Simulation summary

Calculations on Co3FeSc4 (space group I4/mmm) with r²SCAN yield a formation energy of -0.18 eV/atom.
Calculations on In3CoNa3O8 (space group R-3m) with r2SCAN+U yield a volume of 12.5 Å³/atom.
Calculations on SiGeS3Se (space group P1) with HSE06+D3(BJ) yield a volume of 24.8 Å³/atom.
Calculations on interstitial Al in SnAl4O7 (space group Pmn21) with HSE06 (remark: further charges may be stable) yield a transition level above valence band (+3/+2) of 1.44 eV, a transition level below conduction band (+3/+2) of 3.23 eV, a transition level above valence band (+2/+1) of 2.36 eV and a transition level below conduction band (+2/+1) of 2.31 eV.